Simulation summary

- Tl$_2$CaO$_2$ (R$\bar{3}$m, rhombohedral): r2SCAN+rVV10 50 K vibrational entropy 29.5 J/(mol K), 100 K vibrational entropy 68.0 J/(mol K), 200 K vibrational entropy 128.5 J/(mol K), 298 K vibrational entropy 171.5 J/(mol K), 600 K vibrational entropy 254.0 J/(mol K), 1000 K vibrational entropy 317.0 J/(mol K)
- LaIn$_3$S$_6$ (P2$_1$/m, monoclinic): r²SCAN 50 K vibrational entropy 40 J/(mol K), 100 K vibrational entropy 114 J/(mol K), 200 K vibrational entropy 241 J/(mol K), 298 K vibrational entropy 330 J/(mol K), 600 K vibrational entropy 498 J/(mol K), 1000 K vibrational entropy 623 J/(mol K)
- BaH$_2$TeO$_2$F$_4$ (Pmn2$_1$, orthorhombic): r²SCAN 50 K vibrational entropy 28 J/(mol K), 100 K vibrational entropy 79 J/(mol K), 200 K vibrational entropy 167 J/(mol K), 298 K vibrational entropy 235 J/(mol K), 600 K vibrational entropy 376 J/(mol K), 1000 K vibrational entropy 490 J/(mol K)
- LiSrGaN$_2$ (C2/m, monoclinic): r²SCAN 50 K vibrational entropy 7.0 J/(mol K), 100 K vibrational entropy 26.5 J/(mol K), 200 K vibrational entropy 67.5 J/(mol K), 298 K vibrational entropy 102.5 J/(mol K), 600 K vibrational entropy 178.5 J/(mol K), 1000 K vibrational entropy 239.5 J/(mol K)
- CrTaO4 (I41md): r2SCAN+U 50 K vibrational entropy 4.8 J/(mol K), 100 K vibrational entropy 20.4 J/(mol K), 200 K vibrational entropy 61.8 J/(mol K), 298 K vibrational entropy 100.2 J/(mol K), 600 K vibrational entropy 187.2 J/(mol K), 1000 K vibrational entropy 259.8 J/(mol K)
- double perovskite NiMnIn$_2$O$_6$: r2SCAN+U 50 K vibrational entropy 11 J/(mol K), 100 K vibrational entropy 44 J/(mol K), 200 K vibrational entropy 120 J/(mol K), 298 K vibrational entropy 189 J/(mol K), 600 K vibrational entropy 339 J/(mol K), 1000 K vibrational entropy 461 J/(mol K)
- MnSe$_2$O$_5$ (C2/c, monoclinic): r2SCAN+U 50 K vibrational entropy 22.4 J/(mol K), 100 K vibrational entropy 62.4 J/(mol K), 200 K vibrational entropy 135.2 J/(mol K), 298 K vibrational entropy 192.8 J/(mol K), 600 K vibrational entropy 312.8 J/(mol K), 1000 K vibrational entropy 409.6 J/(mol K)
- Ca$_2$CdTeO$_6$ (P2$_1$/c, monoclinic): r²SCAN 50 K vibrational entropy 14 J/(mol K), 100 K vibrational entropy 54 J/(mol K), 200 K vibrational entropy 138 J/(mol K), 298 K vibrational entropy 209 J/(mol K), 600 K vibrational entropy 361 J/(mol K), 1000 K vibrational entropy 483 J/(mol K)
- ordered W$_{0.5}$Mo$_{0.5}$S$_2$ (P$\bar{3}$m1, trigonal): r2SCAN+rVV10 50 K vibrational entropy 3.9 J/(mol K), 100 K vibrational entropy 14.7 J/(mol K), 200 K vibrational entropy 41.4 J/(mol K), 298 K vibrational entropy 64.5 J/(mol K), 600 K vibrational entropy 111.9 J/(mol K), 1000 K vibrational entropy 149.1 J/(mol K)
- DyPdBi (F$\bar{4}$3m, cubic): r²SCAN 50 K vibrational entropy 19.8 J/(mol K), 100 K vibrational entropy 54.9 J/(mol K), 200 K vibrational entropy 101.4 J/(mol K), 298 K vibrational entropy 130.2 J/(mol K), 600 K vibrational entropy 181.8 J/(mol K), 1000 K vibrational entropy 219.9 J/(mol K)
- 6H-Ba$_3$SrTa$_2$O$_9$: r²SCAN 50 K vibrational entropy 57 J/(mol K), 100 K vibrational entropy 147 J/(mol K), 200 K vibrational entropy 297 J/(mol K), 298 K vibrational entropy 411 J/(mol K), 600 K vibrational entropy 645 J/(mol K), 1000 K vibrational entropy 830 J/(mol K)
- EuMnSbF (P4/nmm, tetragonal): r²SCAN 50 K vibrational entropy 20.4 J/(mol K), 100 K vibrational entropy 56.4 J/(mol K), 200 K vibrational entropy 112.4 J/(mol K), 298 K vibrational entropy 149.2 J/(mol K), 600 K vibrational entropy 217.2 J/(mol K), 1000 K vibrational entropy 267.6 J/(mol K)
- LaO<sub>6</sub>SbSn (P312): r²SCAN 50 K vibrational entropy 14.4 J/(mol K), 100 K vibrational entropy 48.6 J/(mol K), 200 K vibrational entropy 118.8 J/(mol K), 298 K vibrational entropy 180.0 J/(mol K), 600 K vibrational entropy 314.1 J/(mol K), 1000 K vibrational entropy 423.0 J/(mol K)
- AuGaCr$_4$S$_8$ (F$\bar{4}$3m, cubic): r²SCAN 50 K vibrational entropy 31 J/(mol K), 100 K vibrational entropy 99 J/(mol K), 200 K vibrational entropy 246 J/(mol K), 298 K vibrational entropy 361 J/(mol K), 600 K vibrational entropy 589 J/(mol K), 1000 K vibrational entropy 763 J/(mol K)
- LiOH (P4/nmm): r2SCAN+rVV10 50 K vibrational entropy 2.4 J/(mol K), 100 K vibrational entropy 8.4 J/(mol K), 200 K vibrational entropy 24.9 J/(mol K), 298 K vibrational entropy 41.4 J/(mol K), 600 K vibrational entropy 79.8 J/(mol K), 1000 K vibrational entropy 112.2 J/(mol K) [experiment: standard entropy = 42.8 J/(mol K) (tetragonal, 298 K)]
- LaAgOS (P4bm, tetragonal): r²SCAN 50 K vibrational entropy 20.4 J/(mol K), 100 K vibrational entropy 51.6 J/(mol K), 200 K vibrational entropy 100.8 J/(mol K), 298 K vibrational entropy 135.6 J/(mol K), 600 K vibrational entropy 201.6 J/(mol K), 1000 K vibrational entropy 251.6 J/(mol K)